| Compound | Space group | Case | Theory | Remark | Result | experimental value |
|---|---|---|---|---|---|---|
| ZrV₃C₄ | Pmm2, orthorhombic | with the lattice vectors of TiV₃C₄ | PET-OMat-S (machine-learned potential) | without LO-TO splitting | maximum zone-center phonon frequency (no LO-TO splitting) 724 cm⁻¹ | - |
| Na₃LaHo₂Se₆ | C2/m, monoclinic | - | r2SCAN+rVV10 | - | average net Bader charge per Na atom 0.86 e; average net Bader charge per La atom 1.84 e; average net Bader charge per Ho atom 1.90 e; average net Bader charge per Se atom -1.37 e | - |
| ZrWO₅ | P1̄, triclinic | - | r2SCANh | without LO-TO splitting | maximum zone-center phonon frequency (no LO-TO splitting) 966 cm⁻¹ | - |
| PdNi2Sn4 | R-3m | - | r2SCAN | - | atomic volume 19.1 A^3/atom | - |
| CdCN₂ (cadmium cyanamide) | R3̄m, rhombohedral | - | HSE03 | - | calculated smallest direct gap 3.460 eV | - |
| V₄MoMn | P4/mmm, tetragonal | - | r2SCAN | - | density of states at the Fermi energy 0.91 per eV per atom | - |
| Ti₄S₃SeTe₄ | P3m1, trigonal | - | HSE06 | - | calculated band-gap energy 0.00 eV | - |
| AgAuS4 | P2/c | (010) surface, ending in Ag over 2 S, from the bulk band edges | r2SCAN | - | E_vac − E_VBM 4.92 eV | - |
| P (phosphorus) | Pmna, orthorhombic | - | r2SCAN+rVV10 | elastically unstable | density 2.46 g/cc | P (cubic P4, I-43m): density = 1.82 g/cm³ (298 K) |
| HfTiN | P3m1, trigonal | - | PET-OMat-S (machine-learned potential) | - | ΔE_f -1.27 eV/atom | - |
| Ba₂CaUO₆ | C2/m, monoclinic | point defect Va_O, Wyckoff position 8j (0.04, 0.26, 0.31) | r2SCAN with HSE06 band edges | further charges may be stable | ZPL energy for hole capture by the +1 charge state 2.35 eV; Franck–Condon relaxation energy on hole trapping by the +1 charge state 0.76 eV; average phonon energy for hole capture in charge state +1 66 meV; S (Huang–Rhys, lower bound) for h⁺ capture at q = +1 11.5; classical barrier height E_b for nonradiative h⁺ capture at q = +1 0.84 eV; PL band maximum ħω_max for radiative capture of a VBM hole in charge state +1 1.60 eV | - |
| RhBr₃ (rhodium tribromide) | C2/m, monoclinic | positive charge carriers (holes) | r2SCAN + spin-orbit coupling | The undoped crystal's own electrons and holes change the coefficient by 10 μV/K or more up to 10¹⁸ per cm³ at 900 K, and the second set's often at heavier doping and lower temperature too. Those values hang on the gap, and on giving electrons and holes the same relaxation time. r2SCAN usually makes a gap too narrow. HSE06 gives these bands a gap of 2.49 eV | Seebeck coefficient S at T = 600 K and doping concentration 1e+18 cm⁻³ 762 μV K⁻¹; Seebeck coefficient S at T = 600 K and doping concentration 1e+19 cm⁻³ 564 μV K⁻¹; Seebeck coefficient S at T = 600 K and doping concentration 1e+20 cm⁻³ 366 μV K⁻¹; Seebeck coefficient S at T = 600 K and doping concentration 1e+21 cm⁻³ 175 μV K⁻¹ | - |
| Ni₃B/ZnTe (110) interface | - | - | r2SCAN | - | areal energy density of the interface 1.41 J m-2 | - |
| Li₃Zr₄Ni₄In₃Pb | R3m, rhombohedral | temperature: 300, bands: hse06, carriers: electrons, doping: 19 | phonons at Γ and the response to a field (r2SCAN) | - | static dielectric constant ε_s (AMSET input) 30.7; effective polar optical phonon energy ħω_po 29 meV | - |
| Ca₂IrAl₃ | P6₃/mmc, hexagonal | - | r2SCAN | - | real part of the dielectric constant at a wavelength of 633 nm 3.5; imaginary dielectric function ε_2(633 nm) 21 | - |
| Cu₂GaAlSe₂S₂ | C2, monoclinic | - | r2SCAN + spin-orbit coupling | - | Seebeck coefficient along the maximum-conductivity direction at zero doping and T = 900 K -549 μV K⁻¹; Seebeck coeff. (intrinsic, 2nd most conductive direction, 900 K) -552 μV K⁻¹; undoped Seebeck coefficient along the third-best conducting direction at 900 K -574 μV K⁻¹ | - |
| Sr₂MgAs₂ | Cmc2₁, orthorhombic | - | r2SCAN and r2SCAN+rVV10 | - | highest polar longitudinal optical phonon frequency 308 cm⁻¹ | - |
| Ga | Immm | no spin | r2SCAN | - | ΔE_f 0.04 eV/atom | - |
| hexagonal Cd (0001) covered by trigonal TiTe₂ (0001) | - | - | r2SCAN+rVV10 | - | work of separation 0.644 J m-2; shortest distance across the interface 3.05 Å; contact potential difference Φ(TiTe₂) − Φ(Cd) 1.34 eV | - |
| Be₂HgZnTe₄ | Cm, monoclinic | - | SevenNet-l3i5 (machine-learned potential) | - | softest optical mode frequency at q = 0 (negative if unstable) 25.27 cm⁻¹ | - |
| Y₂RhSbO₇ | Imma, orthorhombic | - | r2SCAN | - | elastic stiffness constant C11 328 GPa; elastic stiffness constant C12 118 GPa; elastic stiffness constant C13 113 GPa; elastic stiffness constant C22 364 GPa; elastic stiffness constant C23 140 GPa; elastic stiffness constant C33 331 GPa | - |
| Au₄Sn₃Bi | Cmmm, orthorhombic | - | r2SCAN | - | shortest Au–Sn bond length 2.80 Å; shortest Au–Bi bond length 2.94 Å | - |
| ScPt7P2 | I4/mmm | - | r2SCAN | - | wavelength of the reflectance dip 490 nm; reflectance at the local minimum of the reflection spectrum 50 % | - |
| TiP₃O₉ (titanium(III) metaphosphate) | Cc, monoclinic | - | r2SCAN+U | - | occupation n_3d per Ti atom 2.0; barycentre of the filled part of the Ti 3d band referenced to the valence band edge E_v -3.43 eV; occupation n_3p per P atom 0.9; barycentre of the filled part of the P 3p band referenced to the valence band edge E_v -7.73 eV; occupation n_2p per O atom 4.8; barycentre of the filled part of the O 2p band referenced to the valence band edge E_v -5.51 eV | - |